We ran r2SCAN+rVV10 on monoclinic Cs3Ce2BiTe6 (C2/m, #12) and found that its enthalpy of formation is -1.36 eV per atom.
We ran DFT-r2SCAN on tetragonal LiNi2Pd9Te2 (P4/mmm, #123) and found that its enthalpy of formation is -0.20 eV per atom.
When K2LiVO4 (P21/c) is calculated with DFT-PBEsol, the enthalpy of formation is -2.28 eV per atom.
When tetragonal CaAgZnSi2 (I-4m2, #119) is calculated with RPA@r2SCAN, the enthalpy of formation is -0.25 eV per atom.
When Mg2Sc2Pt3 (R-3m) is calculated with OFR2 (remark: doubtful: it includes the strain energy of another functional's geometry), the enthalpy of formation is -1.01 eV per atom.
When orthorhombic NiCu3Al2 (Cmmm, #65) is calculated with DFT-PBEsol, the enthalpy of formation is -0.28 eV per atom.
We ran DFT-r2SCAN on monoclinic YHf2Zr10C8O8 (C2/m, #12) and found that its enthalpy of formation is -2.11 eV per atom.
When orthorhombic Zr4CuO2 (Cmcm, #63) is calculated with DFT-r2SCAN, the enthalpy of formation is -1.70 eV per atom.
We ran DFT-r2SCAN on Zn2MnN3 (Cmc21) and found that its enthalpy of formation is -0.17 eV per atom.
We ran SCAN on orthorhombic ordered LaPdGa2Si0.5Ge0.5 (Pmm2, #25) (1/1 superlattice) (remark: doubtful: it includes the strain energy of another functional's geometry) and found that its enthalpy of formation is -0.80 eV per atom.
We ran r2SCAN+U+rVV10 on orthorhombic vanadium(III) oxide chloride (Pmmn, #59) and found that its enthalpy of formation is -2.10 eV per atom. In the lab, it shows a formation enthalpy of -607 kJ/mol, or -2.097 eV/atom (298.15 K).
We ran DFT-r2SCAN on Ca3Ag4Au3 (Pnma) and found that its enthalpy of formation is -0.51 eV per atom.
We ran PET-OMat-S (machine-learned potential) on monoclinic Rh2Pt2Cu3 (C2/m, #12) and found that its enthalpy of formation is -0.03 eV per atom.
When almandine garnet Fe3Al2Si3O12 is calculated with revPBE+D3 (remark: D3 may have made this false), the enthalpy of formation is -2.24 eV per atom. In experiments on it, the formation enthalpy is -5265.5 kJ/mol (almandine, 298.15 K).
We ran r2SCAN+rVV10 on BaRh2Bi2 (I4/mmm) and found that its enthalpy of formation is -0.47 eV per atom.
We ran DFT-r2SCAN on zinc-blende InSb (F-43m) and found that its enthalpy of formation is -0.25 eV per atom. Experiment gives it a formation enthalpy of -30.5 kJ/mol (cubic, 298 K).
When trigonal Rb2GdScS4 (P-3m1, #164) is calculated with r2SCAN+rVV10, the enthalpy of formation is -2.06 eV per atom.
When CaYPd5AsP (P4mm) is calculated with DFT-PBEsol, the enthalpy of formation is -0.83 eV per atom.
We ran DFT-r2SCAN on orthorhombic Hf3NbRu4 (Pmmm, #47) and found that its enthalpy of formation is -0.70 eV per atom.
We ran DFT-r2SCAN on monoclinic Cu2CdGeTeSe3 (Cm, #8) and found that its enthalpy of formation is -0.36 eV per atom.
We ran DFT-HSE06 on orthorhombic HgZn2S3 (Cmc21, #36) and found that its enthalpy of formation is -0.71 eV per atom.
We ran r2SCAN+D3(BJ)+SOC on monoclinic RbTaSBr4 (C2, #5) and found that its enthalpy of formation is -1.52 eV per atom.
When tetragonal TiFeN (P4/nmm, #129) is calculated with RPA@PBEsol (remark: doubtful: it includes the strain energy of another functional's geometry), the enthalpy of formation is -1.07 eV per atom.
When trigonal Hf3WSi2C6 (P3m1, #156) is calculated with MACE-MPA-0 (machine-learned potential), the enthalpy of formation is -0.02 eV per atom.
We ran SCAN+rVV10 on monoclinic FrRbK2Cl4 (P2/m, #10) and found that its enthalpy of formation is -2.23 eV per atom.
We ran DFT-r2SCAN on trigonal NaLi2YBi2 (P-3m1, #164) and found that its enthalpy of formation is -0.78 eV per atom.
We ran DFT-PBEsol on monoclinic ordered Co3Al3.5Ga0.5 (Pm, #6) and found that its enthalpy of formation is -0.48 eV per atom.
We ran DFT-r2SCAN on Ti5Fe4Tl2 (Cmmm) and found that its enthalpy of formation is -0.09 eV per atom.
We ran DFT-r2SCAN on monoclinic NaBaUN3 (C2/c, #15) and found that its enthalpy of formation is -1.06 eV per atom.
When Ba5Pd2In (I4/mcm) is calculated with DFT-r2SCAN, the enthalpy of formation is -0.49 eV per atom.
We ran DFT-r2SCAN on tetragonal BaZn2SiSn (I4mm, #107) and found that its enthalpy of formation is -0.37 eV per atom.
We ran optB88-vdW on Au2AgNiIn2 (P-4m2) (remark: doubtful: it includes the strain energy of another functional's geometry) and found that its enthalpy of formation is 0.02 eV per atom.